Calculated properties

Crystal; Space group; Case; Functional; Remark; Electron effective mass m* [m₀]
cubic TiAg3LiSe4; P-43m, No. 215; -; LDA+U; -; 1.04
tetragonal TlGdP2O8; I-4m2, No. 119; -; r2SCAN; -; 0.56
triclinic Sc(NO3)2(OH)·3H2O; P-1, No. 2; -; r2SCAN+rVV10; -; 3.70
tetragonal Eu2SiO3Cl2; I4/m, No. 87; -; r2SCAN; -; 0.53
cubic uranium dinitride; Fm-3m, No. 225; -; r2SCAN; -; 0.91
Tl2PtF5; Immm; -; r2SCAN; -; 0.54
orthorhombic ZnYRbS3; Cmcm, No. 63; -; r2SCAN+rVV10, without spin-orbit coupling, over all directions; -; 0.69
Ca2Si3O8; C2/m; -; TM; -; 0.48
cubic MnKRb2H6; Fm-3m, No. 225; -; r2SCAN; -; 1.00
triclinic C12H12N2Te2; P-1, No. 2; 2 GPa; r2SCAN+D3(BJ); -; 0.94
orthorhombic CuCe3S6; Cmc2_1, No. 36; -; r2SCAN; -; 25.00
tetragonal ordered Ba0.8Sr0.2O; I4/m, No. 87; -; AK13; doubtful; 0.65
triclinic GaAgP2Se2S4; P1, No. 1; -; r2SCAN+D3(BJ); -; 0.31
tetragonal InMnLiCl6; P4_2nm, No. 102; -; r2SCAN+U; -; 0.81
Bi7SbSe12; Pm; -; rVV10; -; 0.21
monoclinic Sn2Tl2S5; C2/c, No. 15; -; r2SCAN+rVV10; -; 0.85